## B2O3 (boron trioxide) (Cc)
HSE06 hybrid DFT results
unit-cell volume (40 atoms): 502.8 Å³
volume per atom: 12.57 Å³

## GaSc2YN4 (P1)
DFT-LDA results
conventional cell volume (Z = 2): 184.5 Å³

## Ta3Ca2KO10 (P-1)
r2SCAN meta-GGA results
unit cell volume (64 atoms): 890.2 Å³

## ordered Mg0.75Zn0.25O (Cm)
DFT (PBEsol) results
conventional cell volume (16 atoms): 189.6 Å³

## WMoAl10 (P312)
EAM (force field) results
volume of the conventional unit cell: 203.7 Å³
number of atoms in the cell: 12
volume per atom: 16.97 Å³

## Ge6SiO8 (P63mc)
SevenNet-l3i5 (machine-learned potential) results
conventional cell volume (30 atoms): 512.0 Å³

## Ru2CsP2 (I4/mmm)
BEEF-vdW results
unit cell volume: 235.3 Å³
number of atoms in the cell: 10

## ζ-dimanganese nitride
DFT (PBE) results
unit cell volume: 117.1 Å³
number of atoms in the cell: 12
volume per atom: 9.760 Å³

## Cs3Sr2US6 (C2/m)
r2SCAN+rVV10 results
volume of the conventional unit cell: 749.0 Å³
number of atoms in the cell: 24

## SnCdCu4S6 (P2/m)
HSE06 hybrid DFT results
cell volume V (Z = 1): 218.4 Å³

## Mg4Rh5Zn (P4/mmm)
r2SCAN meta-GGA results
volume of the unit cell (10 atoms): 144.6 Å³

## MgTe (magnesium telluride) (Fm-3m)
PBE+D3 results
unit cell volume (8 atoms): 210.6 Å³

## CuMo2Ti3 (P4/mmm)
PET-OMat-S (machine-learned potential) results
unit cell volume: 93.10 Å³
number of formula units Z: 1

## InLaCa2S4 (P2/m)
r2SCAN meta-GGA results
unit cell volume (8 atoms): 205.1 Å³

## Mg15Hf16WN32 (Pmm2)
r2SCAN meta-GGA results
unit cell volume: 709.8 Å³
number of atoms in the cell: 64

## VS2 (vanadium disulfide) (P63mc)
r2SCAN+D3(BJ) results
remark: doubtful
unit cell volume: 105.7 Å³
number of formula units Z: 2
volume per atom: 17.62 Å³

## CrTaGe (P-62m)
DFT (PBEsol) results
unit cell volume (9 atoms): 128.1 Å³

## Zn4Ag3Mn (P4/mmm)
DFT (PBEsol) results
conventional cell volume (8 atoms): 116.7 Å³

## BAl3N2P2 (P3m1)
MS0 results
unit cell volume (Z = 1): 114.6 Å³
volume per atom: 14.33 Å³

## NbSi7C8 (P3m1)
GFN1-xTB (tight binding) results
volume of the conventional unit cell (16 atoms): 185.6 Å³

## NiHfGe (Pnma)
r2SCAN meta-GGA results
unit cell volume: 181.6 Å³
number of atoms in the cell: 12

## Cs4Tc6S13 (C2/c)
r2SCAN+rVV10 results
unit cell volume (Z = 4): 2278 Å³

## shandite-type In2Ni3Se2
r2SCAN+rVV10 results
cell volume (hexagonal axes): 353.4 Å³
number of atoms in the cell: 21

## Pd2GdSiGe (Cmcm)
HSE06 hybrid DFT results
unit cell volume (20 atoms): 355.8 Å³

## NiPt2Ta (Pmmn)
DFT (PBEsol) results
volume of the unit cell: 114.3 Å³
number of formula units Z: 2

## Al4Fe8Er (I4/mmm)
DFT (PBE) results
cell volume: 353.9 Å³
number of formula units Z: 2

## RbKAuBi (Ama2)
HSE06 hybrid DFT results
unit-cell volume: 613.6 Å³
number of atoms in the cell: 16
volume per atom: 38.35 Å³

## CaSr4S5 (I4/mmm)
SevenNet-l3i5+D3(BJ) (machine-learned potential) results
unit-cell volume: 520.9 Å³
number of formula units Z: 2

## Hf2CaBaO6 (P4/mmm)
r2SCAN meta-GGA results
volume of the conventional unit cell (10 atoms): 140.9 Å³

## B2 CuPd (Pm-3m)
DFT (PBEsol) results
unit cell volume: 25.97 Å³
number of formula units Z: 1

## CoScAs (Pnma)
r2SCAN meta-GGA results
conventional cell volume (12 atoms): 180.7 Å³
volume per atom: 15.06 Å³

## hcp Cd (P63/mmc)
revPBE+D3(BJ) results
unit cell volume (2 atoms): 42.10 Å³